Simulation summary

[WC] Ga2Al2PSb3 [Pmm2, orthorhombic]: cell volume V = 212.1 Å³, number of formula units Z = 1
[PET-OMat-S (machine-learned potential)] Zr6CN5 [R32]: cell volume V (hexagonal axes, Z = 3) = 453.7 Å³, volume per atom = 12.60 Å³
[PBE] rocksalt NiC: cell volume V = 67.32 Å³, number of atoms in the cell = 8
[LDA] manganese telluride (MnTe) [P63/mmc, hexagonal]: cell volume V (Z = 2) = 69.65 Å³
[PBE+U] cesium iron vanadium oxide (CsFeV2O7) [P2/c, monoclinic]: cell volume V (Z = 2) = 312.4 Å³
[PET-OMat-S (machine-learned potential)] Lu2BiAsO8 [C2, monoclinic]: cell volume V (Z = 2) = 295.9 Å³
[HSE06] zinc tantalum oxide (Zn2Ta2O7) [C2/m, monoclinic]: cell volume V (22 atoms) = 298.8 Å³, volume per atom = 13.58 Å³
[PBEsol] hcp Ti: cell volume V (2 atoms) = 33.33 Å³
[r²SCAN] Sr-Mg-Ga compound Sr2Mg16Ga [R3m, rhombohedral]: cell volume V (hexagonal axes) = 1437 Å³, number of atoms in the cell = 57
[r2SCAN+rVV10] rubidium scandium indium telluride (RbScInTe3) [P21/m, monoclinic]: cell volume V = 416.9 Å³, number of atoms in the cell = 12
[r²SCAN] orthorhombic PbO: cell volume V = 164.0 Å³, number of atoms in the cell = 8, volume per atom = 20.50 Å³
[SevenNet-l3i5+D3(BJ) (machine-learned potential)] Te2O2SeS [Pm] (remark: doubtful: it relaxed to a cell whose proportions differ from the given one's by over 8%): cell volume V = 107.0 Å³, number of formula units Z = 1
[SevenNet-l3i5 (machine-learned potential)] Sc-Ni-Cd compound Sc3Ni2Cd [P4/mmm, tetragonal]: cell volume V = 109.7 Å³, number of formula units Z = 1
[r2SCAN+rVV10] AlGe5Bi2 [Pmm2, orthorhombic]: cell volume V (80 atoms) = 1924 Å³
[r²SCAN] In3GaTe3Se [Cm, monoclinic]: cell volume V = 447.8 Å³, number of formula units Z = 2, volume per atom = 27.99 Å³
[SevenNet-0 (machine-learned potential)] Sr-Ca-Pd-In compound SrCaPd2In [Cc, monoclinic]: cell volume V = 499.4 Å³, number of atoms in the cell = 20
[r²SCAN] Cd4B6O13 [I-43m]: cell volume V (Z = 2) = 475.6 Å³, volume per atom = 10.34 Å³
[PBE] Zr-Al compound Zr4Al3 [P6/mmm, hexagonal]: cell volume V = 138.7 Å³, number of formula units Z = 1
[r²SCAN] La2NiPdCu [P21/m]: cell volume V (Z = 2) = 218.5 Å³
[r²SCAN] ordered Cd0.25Hg0.25Zn0.5Te [Pm, monoclinic]: cell volume V = 253.6 Å³, number of atoms in the cell = 8
[r²SCAN] W2TeReO12 [Pmmm, orthorhombic]: cell volume V (16 atoms) = 216.5 Å³
[PET-MAD-S 1.6 (machine-learned potential)] strontium platinum copper arsenide (Sr2PtCuAs2) [P-6m2, hexagonal]: cell volume V = 139.2 Å³, number of formula units Z = 1
[r²SCAN] calcium hafnium oxide (Ca4HfO4) [P4/nmm, tetragonal]: cell volume V (Z = 2) = 267.7 Å³, volume per atom = 14.87 Å³
[PBEsol] wurtzite InBi: cell volume V = 153.9 Å³, number of atoms in the cell = 4, volume per atom = 38.48 Å³